tetragonal Ba$_{2}$O$_{6}$SnTi [P4/mmm, No. 123] by rigid-ion Morse (force field) -> volume of the conventional unit cell (Z = 1) 134.4 Å³
Nb2Pd [P4/nmm] by DFT-HSE06 -> unit-cell volume 101.1 Å³, number of atoms in the cell 6
tetragonal NbP [I4$_{1}$md, No. 109] by WC -> unit-cell volume 124.9 Å³, number of atoms in the cell 8
orthorhombic KLaO$_{6}$Tc$_{2}$ [Pmma, No. 51] by DFT-r2SCAN -> cell volume 248.0 Å³, number of atoms in the cell 20
monoclinic S$_{3}$SeTiZr [Cm, No. 8] by rev-vdW-DF2 -> cell volume V 512.4 Å³, number of formula units Z 4, volume per atom 21.35 Å³
orthorhombic MgY$_{8}$ [Fmmm, No. 69] by DFT-r2SCAN -> volume of the conventional unit cell (36 atoms) 1174 Å³
tetragonal GaGe$_{3}$La$_{2}$Ni$_{4}$ [P-4m2, No. 115] by DFT-r2SCAN -> unit cell volume 171.0 Å³, number of formula units Z 1
orthorhombic Co$_{5}$Fe$_{6}$Ni [Immm, No. 71] by MACE-MPA-0 (machine-learned potential) -> unit-cell volume 280.1 Å³, number of atoms in the cell 24
trigonal LuN$_{3}$Sc$_{2}$ [P-3m1, No. 164] by MACE-MPA-0 (machine-learned potential) -> unit cell volume 72.88 Å³, number of formula units Z 1, volume per atom 12.15 Å³
TaNb2Si2C5 [P3m1] by DFT-PBEsol -> conventional cell volume 124.8 Å³, number of atoms in the cell 10
half-Heusler BiGdPd by r2SCAN+rVV10 -> cell volume 300.0 Å³, number of formula units Z 4, volume per atom 25.00 Å³
orthorhombic Cu$_{3}$La$_{2}$Si [Pmm2, No. 25] by DFT-PBEsol -> unit cell volume 122.6 Å³, number of formula units Z 1
monoclinic CsMn$_{4}$O$_{8}$ [Cm, No. 8] by DFT-r2SCAN -> cell volume (Z = 2) 292.8 Å³
tetragonal Al$_{2}$PSb [P-4m2, No. 115] by PBEsol+D3(BJ) -> volume of the conventional unit cell 95.22 Å³, number of formula units Z 1
hexagonal Ni$_{10}$SrZr [P6/mmm, No. 191] by DFT-PBE -> unit cell volume 163.5 Å³, number of formula units Z 1
ScTi2VO6 [R3] by DFT-r2SCAN -> unit cell volume (hexagonal axes) 321.3 Å³, number of formula units Z 3
orthorhombic PbRb$_{2}$Sb$_{2}$ [Ibam, No. 72] by HISS -> unit cell volume 902.4 Å³, number of formula units Z 4, volume per atom 45.12 Å³
orthorhombic AgHgSbSe$_{3}$ [Cmc2$_{1}$, No. 36] by r2SCAN+rVV10 -> unit-cell volume (24 atoms) 627.6 Å³
trigonal CoCuSc$_{2}$Sn$_{2}$ [P3m1, No. 156] by DFT (LDA) -> conventional cell volume 103.7 Å³, number of atoms in the cell 6
hexagonal Ge$_{6}$Mn$_{6}$Y [P6/mmm, No. 191] by DFT-PBE -> volume of the conventional unit cell 189.0 Å³, number of atoms in the cell 13
tetragonal Al$_{2}$CuIr [P4mm, No. 99] by DFT-r2SCAN -> unit cell volume 54.70 Å³, number of formula units Z 1, volume per atom 13.67 Å³
tetragonal BaK$_{2}$Te$_{2}$ [P4/nmm, No. 129] by r2SCAN+rVV10 -> cell volume (10 atoms) 408.1 Å³, volume per atom 40.81 Å³
orthorhombic Pt$_{4}$Si$_{4}$Ti$_{3}$ [Immm, No. 71] by DFT-HSE06 -> cell volume V (22 atoms) 330.2 Å³
NbWO5 [Amm2] by DFT (LDA) (remark: doubtful: this method may have relaxed the cell to another structure than the given one) -> volume of the unit cell (14 atoms) 183.6 Å³
tetragonal LiPS$_{4}$Zn [I-4, No. 82] by DFT-r2SCAN -> volume of the conventional unit cell (14 atoms) 282.1 Å³
orthorhombic Sn$_{3}$Y$_{2}$ [Cmcm, No. 63] by DFT-PBEsol -> unit cell volume 548.1 Å³, number of atoms in the cell 20, volume per atom 27.41 Å³
rhombohedral Cs$_{2}$F$_{9}$Mg$_{3}$Rb [R-3m, No. 166] by r2SCAN+rVV10 -> volume of the conventional unit cell (hexagonal axes) 690.3 Å³, number of atoms in the cell 45
MoPt2-type Pt$_{2}$W by HISS -> cell volume V (6 atoms) 89.23 Å³, volume per atom 14.87 Å³
orthorhombic BaO$_{6}$SrZr$_{2}$ [Pmn2$_{1}$, No. 31] by rigid-ion Morse (force field) -> cell volume V 290.4 Å³, number of atoms in the cell 20
tetragonal As$_{2}$CsIr$_{2}$ [I4/mmm, No. 139] by DFT-r2SCAN -> unit cell volume (Z = 2) 241.0 Å³, volume per atom 24.10 Å³
B2 SbTh by PET-OMat-S (machine-learned potential) -> unit cell volume 57.65 Å³, number of atoms in the cell 2
RbKAu2 [Fm-3m] by DFT-PBE -> volume of the conventional unit cell 554.7 Å³, number of formula units Z 4, volume per atom 34.67 Å³